When UCuGa intermetallic (P-62m) is calculated with DFT (PBEsol), the volume of the unit cell is 154.4 Å³ and the number of formula units Z is 3.

When YbCl2 (ytterbium chloride) (Pnnm) is calculated with HSE06 hybrid DFT, the cell volume (6 atoms) is 165.4 Å³.